1. GaVI₃ (space group #63): r2SCAN+rVV10 formation energy -0.59 eV per atom
2. Ti2W2C3 (space group I4/mmm): hybrid DFT (HSE06) (remark: doubtful: it includes the strain energy of another functional's geometry) formation energy -0.42 eV per atom
3. Ti₄Cu₃Au (space group #99): DFT (r2SCAN) formation energy -0.22 eV per atom
4. PtRe₂Se₂Te₄ (space group #187): r2SCAN+rVV10 formation energy 0.13 eV per atom
5. SnGe₂SeTeS (space group #8): MACE-MPA-0 (machine-learned potential) formation energy -0.24 eV per atom
6. Cd₃Be₂O₅ (space group #14): DFT (r2SCAN) formation energy -1.91 eV per atom
7. Rb₂MnGeS₄ (space group #121): r2SCAN+rVV10 (remark: doubtful: it includes the strain energy of another functional's geometry) formation energy -1.15 eV per atom
8. Fe2P-type Pd₂Ge: DFT (PBE) formation energy -0.53 eV per atom
9. GeSe₂ (space group #122): DFT (r2SCAN) formation energy -0.31 eV per atom [experiment: GeSe2 (phase not stated): formation enthalpy -90 kJ/mol (298 K)]
10. La₆AsP₃Se₂ (space group #5): optB88-vdW (remark: doubtful: it includes the strain energy of another functional's geometry) formation energy -1.86 eV per atom
11. ZrAuAl (space group P-6m2): PET-OMAD-S (machine-learned potential) formation energy -0.65 eV per atom
12. Sr₂SnS₃F₂ (space group #62): optB88-vdW formation energy -2.37 eV per atom
13. ReMo₃S₈ (space group #44): r2SCAN+D3(BJ)-ATM (remark: doubtful: it includes the strain energy of another functional's geometry) formation energy -0.91 eV per atom
14. RbS3Br (space group R3m): DFT (PBEsol) formation energy -0.37 eV per atom
15. BaCeCrN₄ (space group #11): DFT (r2SCAN) formation energy -1.13 eV per atom
16. MgAg₃ (space group #194): hybrid DFT (HSE06) (remark: doubtful: it includes the strain energy of another functional's geometry) formation energy -0.14 eV per atom
17. CrB-type NbB: DFT (r2SCAN) formation energy -0.85 eV per atom
18. CaNiP₄O₁₂ (space group #15): r2SCAN+U formation energy -2.52 eV per atom
19. YMgSn₂ (space group #121): DFT (r2SCAN) formation energy -0.56 eV per atom
20. Y2BiO2 (space group I4/mmm): DFT (r2SCAN) formation energy -2.94 eV per atom
21. Mg2ZnAs2 (space group P3m1): DFT (PBEsol) formation energy -0.46 eV per atom
22. sigma-Ni₂P₂O₇ (space group #14): r2SCAN+U formation energy -2.10 eV per atom
23. SiS (space group #36): r2SCAN+rVV10 formation energy -0.49 eV per atom
24. Ba₂LaVO₆ (space group #225): DFT (r2SCAN) formation energy -3.09 eV per atom
25. Ba₂Mg₂Bi₃ (space group #12): r2SCAN+rVV10 formation energy -0.88 eV per atom
26. SrH₂GeO₂BrCl (space group #8): MACE-MPA-0 (machine-learned potential) formation energy -1.65 eV per atom
27. SrMgS₂O₈ (space group #148): SevenNet-0 (machine-learned potential) formation energy -2.11 eV per atom
28. alpha-ZnP2 (space group P43212): DFT (r2SCAN) formation energy -0.33 eV per atom [experiment: formation enthalpy -101.7 kJ/mol, or -0.3513 eV/atom (tetragonal, 298 K)]
29. BiCrGeO₆ (space group #102): r2SCAN+U formation energy -1.67 eV per atom
30. MnPd12Cu6 (space group R-3): DFT (r2SCAN) formation energy -0.13 eV per atom
31. Hg2Ga3 (space group I-43d): DFT (r2SCAN) formation energy 0.18 eV per atom
32. α-Na₃PS₄: optB86b-vdW formation energy -0.95 eV per atom